DFT results

BiAlPAs (space group P-4m2)
functional: PET-MAD-S 1.6 (machine-learned potential)
min. optical phonon freq. at Γ (imag. as negative): -74.57 cm-1

beta-MnS (space group F-43m)
functional: r2SCAN+rVV10
net magnetization: 0.00 μB per atom